Calculated properties

Ta5TmLi [P4mm, #99] was studied in DFT (r2SCAN), where its unit cell volume equals 277.8 Å³, its number of atoms in the cell equals 14 and its volume per atom equals 19.84 Å³. Ni6SiGe [Fm-3m] was studied in DFT (r2SCAN), where its unit cell volume equals 343.2 Å³ and its number of formula units Z equals 4. Within r²SCAN+SOC, Pd4Tl3 [R-3] is found to have a unit cell volume (hexagonal axes, Z = 6) of 786.0 Å³ and a volume per atom of 18.71 Å³. IrRhO4 [P2/c, #13] was studied in DFT (r2SCAN), where its unit cell volume (Z = 2) equals 124.6 Å³. Zn2CdS2Se [I-4m2, #119] was studied in DFT (r2SCAN), where its unit cell volume (12 atoms) equals 269.7 Å³. Within DFT (PBEsol), K3BrCl2F6 [C2/m, #12] is found to have a unit cell volume of 558.4 Å³ and a number of atoms in the cell of 24. Pt2ScCa2 [C2/c, #15] was studied in DFT (r2SCAN), where its unit cell volume equals 482.4 Å³ and its number of formula units Z equals 4. AuZnGa2 [Cmcm] was studied in hybrid DFT (HSE06), where its unit cell volume (Z = 4) equals 282.7 Å³. Nb4AlC3 [P63/mmc] was studied in DFT (PBE), where its unit cell volume equals 208.7 Å³ and its number of atoms in the cell equals 16. Sc2CsBr6 [C2/m, #12] was studied in r²SCAN+rVV10, where its unit cell volume (18 atoms) equals 661.7 Å³ and its volume per atom equals 36.76 Å³. GaCe [Pm-3m, #221] was studied in PBEsol+D3(BJ), where its unit cell volume equals 43.61 Å³, its number of formula units Z equals 1 and its volume per atom equals 21.81 Å³. CuGa3P2Se2 [P-4m2] was studied in DFT (PBEsol), where its unit cell volume (8 atoms) equals 166.2 Å³.